With PBEsol, harmonic, at constant volume, we obtain for NaTl3Se4 [I422] (element: Na) a constant-volume heat capacity at 298 K (PBEsol, harmonic approximation) of 195.2 J/(mol K).